Calculated properties

| Compound | Space group | Case | Theory | Remark | Result |
|---|---|---|---|---|---|
| Lu3Co11B4 | P6/mmm | - | DFT-r2SCAN | - | density 9.78 g/cm³; energy above competing phases 31 meV/atom; cohesive energy 5.30 eV/atom; states at Fermi level 0.61 per eV per atom |
| Li9ZnFe10Se12S8 | I-4 | - | r2SCAN+U+rVV10 | - | net magnetic moment 0.03 μB per atom |
| AuAsTeO6 | P-31c | conduction electrons | r2SCAN with spin–orbit coupling | The undoped crystal's own electrons and holes change the coefficient by 10 μV/K or more up to 10²⁰ per cm³ at 300 K, up to 10²⁰ at 600 K and up to 10²⁰ at 900 K, and the second set's often at heavier doping and lower temperature too. Those values, of which some even have their sign reversed, hang on the overlap, and on giving electrons and holes the same relaxation time. r2SCAN can close a real gap | Seebeck coefficient at 600 K (doping 1e+18 per cm³) 8 μV/K; Seebeck coefficient at 600 K (doping 1e+19 per cm³) 7 μV/K; Seebeck coefficient at 600 K (doping 1e+20 per cm³) 0 μV/K |
| K3InCl6 | R-3 | - | DFT-r2SCAN | - | formation energy -1.94 eV per atom |